Calculations on Ni6RhPd [P4/mmm] with DFT (r2SCAN) yield a states at the Fermi level of 1.07 per eV per atom.

Calculations on orthorhombic Y2Rh5Sb3 (yttrium rhodium antimonide) [Cmc2_1] with DFT (r2SCAN) yield a states at the Fermi level of 0.62 per eV per atom.

Calculations on monoclinic Zr6P2O [C2/m] with DFT (r2SCAN) yield a states at the Fermi level of 0.53 per eV per atom.

Calculations on Mn2RhGe [F-43m] with DFT (r2SCAN) yield a states at the Fermi level of 0.41 per eV per atom.

With DFT (r2SCAN), we obtain for Ca6Ag2Sn7 [C2/m] a states at the Fermi level of 0.27 per eV per atom.

Calculations on tetragonal intermetallic ZrTaAu [P4/nmm] with DFT (r2SCAN) yield a states at the Fermi level of 0.80 per eV per atom.

With DFT (r2SCAN), we obtain for orthorhombic intermetallic BaPtGa2 [Cmcm] a states at the Fermi level of 0.50 per eV per atom.

Calculations on cubic intermetallic LaV2Al20 [Fd-3m] with DFT (r2SCAN) yield a states at the Fermi level of 0.35 per eV per atom.

Calculations on rhombohedral intermetallic HfVMn4 [R3m] with DFT (r2SCAN) yield a states at the Fermi level of 0.75 per eV per atom.

With DFT (r2SCAN), we obtain for tetragonal intermetallic Ba3Zn2In [P4/mmm] a states at the Fermi level of 0.68 per eV per atom.

With DFT (r2SCAN), we obtain for tetragonal La5AuGe2 (lanthanum gold germanide) [I4/mcm] a states at the Fermi level of 0.64 per eV per atom.

With DFT (r2SCAN), we obtain for Nb3NiN [Cmcm] a states at the Fermi level of 1.06 per eV per atom.

Calculations on orthorhombic BaCaCuGeSi2 [Fmmm] with DFT (r2SCAN) yield a states at the Fermi level of 0.16 per eV per atom.

With r2SCAN+rVV10, we obtain for monoclinic Fe2NbTe3 (iron niobium telluride) [P2_1/m] a states at the Fermi level of 0.21 per eV per atom.

With DFT (r2SCAN), we obtain for YZr2InN [P4/mmm] a states at the Fermi level of 0.72 per eV per atom.

Calculations on Co2MnSi [P4/mmm] with DFT (r2SCAN) yield a states at the Fermi level of 0.31 per eV per atom.

With r2SCAN+rVV10, we obtain for trigonal PdTeS [P3m1] a states at the Fermi level of 0.38 per eV per atom.

With DFT (r2SCAN), we obtain for tetragonal intermetallic RhCu8 [I4/mmm] a states at the Fermi level of 0.39 per eV per atom.

Calculations on rhombohedral CoSbS2 [R-3m] with DFT (r2SCAN) yield a states at the Fermi level of 0.16 per eV per atom.

Calculations on klockmannite CuSe [P6_3/mmc] with DFT (r2SCAN) yield a states at the Fermi level of 0.29 per eV per atom.

With DFT (r2SCAN), we obtain for rhombohedral AgAl3(BO3)4 [R32] a states at the Fermi level of 0.11 per eV per atom.

Calculations on RuRhP [F-43m] with DFT (r2SCAN) yield a states at the Fermi level of 0.93 per eV per atom.

With DFT (r2SCAN), we obtain for orthorhombic Ba2InGe (barium indium germanide) [Amm2] a states at the Fermi level of 0.45 per eV per atom.

With r2SCAN+rVV10, we obtain for trigonal Ba3N2 (barium nitride) [P-3m1] a states at the Fermi level of 0.53 per eV per atom.